Calculated properties

Gd1 P1 S1 Se3 [P-1, no. 2] | r2SCAN+rVV10 | formation energy per atom -1.04 eV/atom